Formula	Symmetry	Functional	Electronic dielectric constant	Lattice contribution to the permittivity ε_latt	Index of refraction (n)	Birefringence Δn	sub-bandgap reflectance	Optical polarizability [Å³ per formula unit]
MnSe2O5	Pbcn	r2SCAN+U and HSE06	3.49	5.71	1.87	0.061	0.092	12.5